Computed values

tetragonal BaMgO₂ (space group P4/nmm, #129) was studied in rigid-ion Morse (force field), where its conventional cell volume equals 121.8 Å³ and its number of atoms in the cell equals 8.
Within DFT-PBEsol, orthorhombic Cr₃C₂ (trichromium dicarbide) (space group Cmcm, #63) is found to have a conventional cell volume of 173.5 Å³ and a number of atoms in the cell of 20.
monoclinic HfV₃O₈ (space group C2/m, #12) was studied in CHGNet 0.3.0 (machine-learned potential), where its conventional cell volume (24 atoms) equals 260.8 Å³.
orthorhombic YMoB₄ (space group Pbam, #55) was studied in DFT-r2SCAN, where its conventional cell volume (Z = 4) equals 253.9 Å³ and its volume per atom equals 10.58 Å³.
orthorhombic LaNi₅Ge₃ (space group Cmcm, #63) was studied in DFT-r2SCAN, where its conventional cell volume equals 535.0 Å³, its number of atoms in the cell equals 36 and its volume per atom equals 14.86 Å³.
Within vdW-DF-C09, Ca2Co3Au (space group R-3m) is found to have a conventional cell volume (hexagonal axes, Z = 3) of 291.0 Å³.
monoclinic Sr₄Al₃In (space group Pm, #6) was studied in PET-OMat-S (machine-learned potential), where its conventional cell volume equals 304.8 Å³ and its number of formula units Z equals 1.
Within PBE0, tetragonal KRbH₂F₄ (space group I422, #97) is found to have a conventional cell volume (16 atoms) of 239.1 Å³.
Within DFT-HSE06, cubic NiZnAs (space group F4̄3m, #216) is found to have a conventional cell volume (Z = 4) of 177.5 Å³.
Within DFT-HSE06, monoclinic Ba₂CrO₄ (space group P2₁/c, #14) is found to have a conventional cell volume (Z = 4) of 479.6 Å³.
Within DFT-PBEsol, orthorhombic In₃PAs₂ (space group Imm2, #44) is found to have a conventional cell volume of 327.2 Å³ and a number of formula units Z of 2.
hexagonal ScTe (scandium monotelluride) (space group P6₃/mmc, #194) was studied in r2SCAN+SOC, where its conventional cell volume (8 atoms) equals 203.2 Å³ and its volume per atom equals 25.40 Å³.
monoclinic HfZrSi₂ (space group P2₁/c, #14) was studied in DFT-PBEsol, where its conventional cell volume equals 271.6 Å³ and its number of formula units Z equals 4.
Within PET-MAD-S 1.6 (machine-learned potential), Ta3Nb3Cd3Ag (space group Amm2) is found to have a conventional cell volume (20 atoms) of 373.3 Å³ and a volume per atom of 18.66 Å³.
orthorhombic Sr₃Ni₆Sb₄As₂ (space group Immm, #71) was studied in DFT-r2SCAN, where its conventional cell volume equals 600.0 Å³ and its number of formula units Z equals 2.
Within r2SCAN+U, rhombohedral MgZr₅V₄F₃₀ (space group R3̄, #148) is found to have a conventional cell volume (hexagonal axes) of 1960 Å³, a number of formula units Z of 3 and a volume per atom of 16.33 Å³.
orthorhombic LaAu₃Zn₂ (space group Cmcm, #63) was studied in DFT-r2SCAN, where its conventional cell volume (Z = 4) equals 485.5 Å³.
Within PBE+D3(BJ), tetragonal KSb₂NbO₆ (space group P4mm, #99) is found to have a conventional cell volume of 158.2 Å³ and a number of formula units Z of 1.
rhombohedral Ni₃InSn (space group R3̄m, #166) was studied in DFT-r2SCAN, where its conventional cell volume (hexagonal axes) equals 459.3 Å³ and its number of atoms in the cell equals 30.
monoclinic Al₂SSeTe (space group Cm, #8) was studied in DFT-HSE06, where its conventional cell volume equals 268.0 Å³ and its number of atoms in the cell equals 10.
LaAu2Al3 (space group C2/m) was studied in DFT-r2SCAN, where its conventional cell volume equals 721.1 Å³ and its number of formula units Z equals 6.
Within DFT-r2SCAN, tetragonal NiPdGe (space group P4/nmm, #129) is found to have a conventional cell volume of 80.94 Å³ and a number of formula units Z of 2.
tetragonal ScTa₂Ru₃ (space group P4/mmm, #123) was studied in HISS, where its conventional cell volume equals 94.05 Å³ and its number of formula units Z equals 1.
Within r2SCAN+rVV10, orthorhombic Ba₂OBr₂ (space group Ibam, #72) is found to have a conventional cell volume (20 atoms) of 619.0 Å³.
cubic ordered Cd₀.₅Zn₀.₅ (space group Fd3̄m, #227) was studied in DFT-PBEsol, where its conventional cell volume equals 290.8 Å³ and its number of atoms in the cell equals 16.
Within DFT-HSE06, IrCo2Cu2Al (space group Imm2) (remark: doubtful) is found to have a conventional cell volume of 156.1 Å³, a number of atoms in the cell of 12 and a volume per atom of 13.01 Å³.
MgFe2Ti2Sn(PO4)6 (space group R3) was studied in r2SCAN+U, where its conventional cell volume (hexagonal axes, 108 atoms) equals 1372 Å³.
Within DFT-r2SCAN, triclinic Li₂Hg₃Cd₆S₉ (space group P1, #1) is found to have a conventional cell volume (20 atoms) of 486.8 Å³ and a volume per atom of 24.34 Å³.
rhombohedral aluminium carbide was studied in PET-MAD-S 1.6 (machine-learned potential), where its conventional cell volume (hexagonal axes) equals 242.1 Å³ and its number of atoms in the cell equals 21.
Within DFT-PBEsol, cubic PbSrFeBiO₆ (space group F4̄3m, #216) (remark: not the ground state) is found to have a conventional cell volume (40 atoms) of 536.9 Å³.
cubic RuRhZnSn (space group F4̄3m, #216) was studied in optB88-vdW, where its conventional cell volume equals 244.9 Å³ and its number of formula units Z equals 4.
monoclinic Nb₆C (space group C2/m, #12) was studied in DFT-r2SCAN, where its conventional cell volume (Z = 2) equals 233.7 Å³.